## Rb2LiUCl6 [Fm-3m]
r²SCAN+U results
highest NQR line (Cl): 2.72 MHz